- Ti2Ni21B6 (space group Fm-3m): r2SCAN energy of formation -0.36 eV per atom
- 1L MoSSe (S side down) on a TaN(110) electrode: r2SCAN+rVV10 unrelaxed work of separation 1.828 J/m², spacing 2.469 Å, work function of the contact 4.332 eV, change of vacuum level on adding the sheet -0.031 eV
- ZrTiCu (space group P4/mmm): r2SCAN electrons per atom (filled shells, Zr 4d) 3.3, band centre from the Fermi level (filled shells, Zr 4d) -1.72 eV, electrons per atom (filled shells, Ti 3d) 2.9, band centre from the Fermi level (filled shells, Ti 3d) -1.41 eV, electrons per atom (filled shells, Cu 3d) 9.7, band centre from the Fermi level (filled shells, Cu 3d) -3.50 eV
- Ni4CoGeO8 (space group F-43m): r2SCAN+U net moment 0.21 μB per atom
- Mo2C (molybdenum hemicarbide) (space group P-31m), single palladium impurity atom: r2SCAN (remark: it replaces Mo) heat of solution at saturation 1.34 eV, change of volume 0.8 Å³ per solute atom
- BaLa5In3 (space group P-62m): r2SCAN nearest neighbours (La–In) 3.22 Å, nearest neighbours (La–La) 3.28 Å, nearest neighbours (Ba–Ba) 3.60 Å
- ordered Cs0.5K1.5AgSb (space group Pm): r2SCAN+rVV10 distance to the next valence band 0.08 eV
- HfNbSb (space group Pmmn): r2SCAN states at the Fermi level 0.37 per eV per atom
- WRu7 (space group P-6m2): r2SCAN rms displacement along one axis at 0 K (W) 0.026 Å, rms displacement along one axis at 0 K (Ru) 0.030 Å
- In(101)/WC-terminated W2C(110): r2SCAN+rVV10 work of separation 2.46 J/m², work of adhesion (at most twice the metal's surface energy) 1.03 J/m², contact angle 0 degrees, spacing 1.90 Å
- Ti(AsO4)F (space group C2/c), at 600 K: r2SCAN median speed (heat carriers along the best direction) 2.8 km/s, median lifetime (heat carriers along the best direction) 1.9 ps
- MoWPt4Si6 (space group Pm), -1% biaxial strain in the (001) plane: PBEsol density of states within about 0.4 eV of the Fermi level 0.210 states/eV per atom, energy relative to the unstrained cell 3.882 meV/atom, mean in-plane stress, positive in tension -4.211 GPa
- Na2LaScTe4 (space group P2/m): r2SCAN+rVV10 field gradient Vzz (La) -1.99 ×10²¹ V/m², field gradient's asymmetry (La) 0.89, quadrupole coupling size (La) 9.91 MHz, highest NQR line (La) 1.94 MHz, field gradient Vzz (Sc) -0.47 ×10²¹ V/m², field gradient's asymmetry (Sc) 0.90
- EuGeF6 (space group Fm-3m): r2SCAN energy above hull 42 meV/atom, cohesive energy 4.65 eV/atom, density 3.75 g/cm³
- Sc2GeAt2 (space group R-3m), -3% biaxial strain in the (0001) plane, other dimensions held: r2SCAN+D3(BJ) mean distance to the nearest neighbour 2.835 Å, shortest distance from Ge to its first shell of neighbours 2.696 Å, longest distance from Ge to its first shell of neighbours 2.696 Å
- AgSn4 (space group P4/nbm): r2SCAN bulk modulus 51 GPa
- YCuRh2C (space group P4/mmm): PBEsol lowest optical phonon at the zone centre (negative if imaginary) -187.5 cm⁻¹
- MoMnCo4 (space group F-43m): r2SCAN + spin-orbit coupling orbital moments (spins along a, Mo) -0.009 μB, orbital moments (spins along a, Mn) 0.024 μB, orbital moments (spins along a, Co) 0.074 μB
- Zn2Ga3Al4 (space group C2/m): r2SCAN colour CIELAB (L*) 96, colour CIELAB (a*) -1, colour CIELAB (b*) -1, colour CIELAB (C*) 1
- NbPt9Ga2 (space group P4/mmm): r2SCAN bulk modulus 243 GPa
- Al2CTe (space group I-42d), aluminum–tellurium anti-site defect pair, charge: 0: r2SCAN energy to exchange two nearby atoms 5.72 eV
- Mg2ZnAs2 (space group P3m1): r2SCAN (remark: signs depend on the cell's orientation) ions' part of the Pockels coefficient (r33) -0.42 pm/V, ions' part of the Pockels coefficient (r22) -0.68 pm/V, ions' part of the Pockels coefficient (r51) -0.49 pm/V, ions' part of the Pockels coefficient (r13) 0.10 pm/V
- hcp copper, +4.5% biaxial strain in the (0001) plane: MACE-MPA-0 (machine-learned potential) (remark: without LO-TO splitting) top optical phonon 235 cm⁻¹
- SrLaCoRuO6 (space group Pc): r2SCAN+U Curie Weiss temperature -19 K
- Zn5Ga4Al2 (space group C2/m): r2SCAN mean Bader basin volume (Zn) 15.5 Å³, mean Bader basin volume (Ga) 19.0 Å³, mean Bader basin volume (Al) 13.2 Å³
- ADP (H6PNO4) (space group I-42d), germanium-on-phosphorus substitution (Ge_P), 1 in 4: PBEsol (remark: doubtful: it relaxed to a cell whose proportions differ from the given one's by over 8%) net spin moment of the cell 1 μB, largest spin moment on one atom 0.091 μB
- ZrGe2CuN (space group P4/mmm): r2SCAN lowest optical phonon at the zone centre (negative if imaginary) -339.3 cm⁻¹
- Hf3TiN (space group Pm-3m): r2SCAN plasma frequency 2.65 eV, rms Fermi velocity 2.92 ×10⁵ m/s, resistivity times mean free path 21.7 ×10⁻¹⁶ Ω m²
- Sr4Bi2O (space group I4mm), hole carriers: HSE06 + spin-orbit coupling Seebeck coefficient at 600 K (doping 1e+18 per cm³) 485 μV/K, Seebeck coefficient at 600 K (doping 1e+19 per cm³) 295 μV/K, Seebeck coefficient at 600 K (doping 1e+20 per cm³) 134 μV/K
- SrFe2(SO3)4 (space group P2/m), at 300 K: r2SCAN+U cubic forces at classical thermal displacements percent of harmonic 15, four phonon percent of heat carrying phonons scattering 13, tunnelling percent of conductivity 11
- Zr2CoSb2 (space group F-43m): r2SCAN bulk modulus 114 GPa
- La2YAu (space group Imm2): r2SCAN interband ε2 (3 eV) 8.1, interband ε2 (5 eV) 5.2